ordered FeSc2Si0.5Ge1.5 (space group No. 8); MACE-MPA-0 (machine-learned potential); B_0: 91 GPa
amorphous Ge50Sb10Sn5Te35; r²SCAN+rVV10 (remark: a learned potential made the glass; this method failed its lab check; its conductivities tend to be low); Allen–Feldman κ at 100 K: 0.162 W/m·K; Allen–Feldman κ at 150 K: 0.171 W/m·K; Allen–Feldman κ at 200 K: 0.174 W/m·K; Allen–Feldman κ at 250 K: 0.176 W/m·K; Allen–Feldman κ at 400 K: 0.178 W/m·K; Allen–Feldman κ at 500 K: 0.178 W/m·K